La2Ni (P-62m, hexagonal) was studied in r2SCAN, where its energy above the convex hull equals 44 meV/atom, its energy of cohesion equals 4.34 eV per atom, its N(EF) equals 1.10 per eV per atom and its calculated density equals 6.91 g/cm³.
Within r2SCAN+rVV10, HgCdBr4 (P-4m2) is found to have an energy above the convex hull of 66 meV/atom, an energy of cohesion of 2.06 eV per atom, a calculated density of 5.39 g/cm³ and a spin-orbit-corrected formation energy per atom of -0.727 eV per atom.
TlBiCdSe3 (P2_1/m, monoclinic) was studied in r2SCAN+rVV10, where its energy above the convex hull equals 55 meV/atom, its energy of cohesion equals 2.91 eV per atom, its calculated density equals 7.12 g/cm³ and its spin-orbit-corrected formation energy per atom equals -0.453 eV per atom.
Ca2CrF6 (P21/c) was studied in r2SCAN+U, where its energy above the convex hull equals 113 meV/atom and its calculated density equals 2.79 g/cm³.
Within r2SCAN+U+rVV10, Rb2VBr4 (I4/mmm) is found to have an energy above the convex hull of 27 meV/atom and a calculated density of 3.88 g/cm³.
Pb3ZrTi2O9 (Cm, monoclinic) was studied in r2SCAN, where its energy above the convex hull equals 20 meV/atom, its energy of cohesion equals 5.86 eV per atom, its calculated density equals 7.83 g/cm³ and its spin-orbit-corrected formation energy per atom equals -2.526 eV per atom.
Within r2SCAN, Pr3BiO7 (Cmcm, orthorhombic) (remark: 4f levels left out) is found to have an energy above the convex hull of 0.0 meV/atom, a calculated density of 7.18 g/cm³ and a spin-orbit-corrected formation energy per atom of -2.792 eV per atom.
RbCmS4 (P4/nbm, tetragonal) was studied in r2SCAN+rVV10, where its energy above the convex hull equals 2 meV/atom, its energy of cohesion equals 4.28 eV per atom, its calculated density equals 5.18 g/cm³, its total magnetization equals 0.00 μB per formula unit and its spin-orbit-corrected formation energy per atom equals -1.387 eV per atom.
Within r2SCAN, K2CrMoN4 (P1) is found to have an energy above the convex hull of 40 meV/atom, an energy of cohesion of 4.33 eV per atom and a calculated density of 3.53 g/cm³.
SrZn2F6 (P-31m, trigonal) was studied in r2SCAN, where its energy above the convex hull equals 13 meV/atom, its energy of cohesion equals 4.24 eV per atom and its calculated density equals 4.34 g/cm³.
Within r2SCAN, K2Ac2RhO7 (R-3c, rhombohedral) is found to have an energy above the convex hull of 0.0 meV/atom, an energy of cohesion of 5.08 eV per atom, a calculated density of 6.63 g/cm³ and a spin-orbit-corrected formation energy per atom of -2.238 eV per atom.
Within r2SCAN+rVV10, NH4B11O16(OH)2 (C2/c, monoclinic) is found to have an energy above the convex hull of 13 meV/atom, an energy of cohesion of 6.04 eV per atom and a calculated density of 1.98 g/cm³.
Li2Dy2HfS6 (C2/m, monoclinic) was studied in r2SCAN (remark: 4f levels left out), where its energy above the convex hull equals 17 meV/atom, its calculated density equals 4.97 g/cm³ and its spin-orbit-corrected formation energy per atom equals -2.021 eV per atom.
C12H16Cl2CuN8 (C2/c, monoclinic) was studied in r2SCAN+rVV10, where its energy above the convex hull equals 251 meV/atom, its energy of cohesion equals 4.56 eV per atom and its calculated density equals 1.72 g/cm³.
Within r2SCAN, NaTcF6 (P312, trigonal) is found to have an energy above the convex hull of 0.0 meV/atom, an energy of cohesion of 4.12 eV per atom and a calculated density of 3.39 g/cm³.
Within r2SCAN+U, K3Mg2NiF9 (P-3m1) is found to have an energy above the convex hull of 2 meV/atom and a calculated density of 3.45 g/cm³.